Simulation summary

formula & symmetry & method & strongest infrared line [cm-1] & strongest infrared line's intensity [km/mol] & total infrared intensity [km/mol] & highest polar longitudinal frequency [cm-1] & measured \\
\hline
LiGa(SeO₃)₂ & #122 & r²SCAN & 735 & 1372 & 5725 & 856 & - \\
ZnO & #160 & r²SCAN & 394 & 665 & 1012 & 563 & ZnO (wurtzite, P63mc): zone-centre LO phonon 584 cm⁻¹ (single crystal, A1, Raman spectroscopy) \\
Na5ReO6 & C2/m & r²SCAN & 391 & 1120 & 7215 & 730 & - \\
ZnMn₂F₆ & #136 & r2SCAN+U and HSE06 & 368 & 910 & 2189 & 501 & - \\
Ni₂GaO₂(BO₃) & #55 & r2SCAN+U and HSE06 & 1235 & 1332 & 6446 & 1373 & - \\
MnIn2Se2S2 & C2 & r2SCAN+rVV10 and PBEsol+U & 295 & 422 & 1668 & 328 & - \\
LaCrSbO6 & Cc & r2SCAN+U and HSE06 & 409 & 1170 & 8443 & 743 & - \\
sulvanite-type Cu₃TaS₄ & #215 & r²SCAN & 413 & 409 & 436 & 422 & - \\
In₂AlCrS₆ & #15 & r2SCAN and PBEsol+U & 325 & 1279 & 4515 & 410 & - \\
brannerite-type MgV₂O₆ & - & r²SCAN & 536 & 4733 & 10915 & 1014 & - \\
Ag₂In₂SeS₃ & #5 & r2SCAN+rVV10 and r2SCAN & 317 & 368 & 1924 & 342 & - \\
MgGaON & #29 & r²SCAN & 460 & 450 & 2804 & 748 & - \\